1. Ta1.5Nb0.5GaC [P63/mmc], random alloy: r²SCAN enthalpy of formation -0.6 eV/atom
2. Y2MgAu4Al3 [P-4m2]: r²SCAN enthalpy of formation -0.7 eV/atom
3. Mn3Ga2Al2 [C2/m]: DFT-LDA (remark: doubtful: it includes the strain energy of another functional's geometry) enthalpy of formation -0.1 eV/atom
4. MnSe [R-3m]: r²SCAN enthalpy of formation -0.9 eV/atom; vs measured: MnSe (α, Fm-3m): formation enthalpy -177.9 kJ/mol, or -0.9219 eV/atom (298 K)
5. Rb2HfSe3 [Cmcm]: r2SCAN+rVV10 enthalpy of formation -1.6 eV/atom
6. LiRhSi2O6 [R3]: r²SCAN enthalpy of formation -2.2 eV/atom
7. B2 ErAu: HSE06+D3 enthalpy of formation -0.9 eV/atom
8. Sc2HfPt2 [P4/mbm]: r²SCAN enthalpy of formation -1.0 eV/atom
9. Ti2TaAlIr4Pt8 [Fmm2]: MACE-MPA-0 (machine-learned potential) enthalpy of formation -0.7 eV/atom
10. ordered Na0.25Li0.75CN [Pm]: DFT-LDA (remark: doubtful: it includes the strain energy of another functional's geometry) enthalpy of formation -0.2 eV/atom
11. NdUH2Br4 [P-6m2]: r2SCAN+rVV10 enthalpy of formation -1.6 eV/atom
12. SbInF6 [R-3]: r²SCAN enthalpy of formation -2.5 eV/atom